{"formula": "cubic ordered Cd₀.₇₅Zn₀.₂₅Te", "sg": "#215", "case": "neutral vacant Cd site, Cd-rich limit", "xc": "r²SCAN+rVV10", "unrelaxed defect formation energy [eV]": 3.13, "Δμ_tot [Bohr magnetons]": 0.0}
{"formula": "wurtzite HgTe", "sg": "P63mc", "xc": "r²SCAN", "wavenumber of the lowest-lying optical phonon at the Brillouin zone centre (negative if imaginary) [cm^-1]": 17.21, "c-axis phonon thermal conductivity κph at room temperature [W m-1 K-1]": 0.887, "expt.": "HgTe (sphalerite, F-43m): thermal conductivity 2 W/(m K) (300 K)"}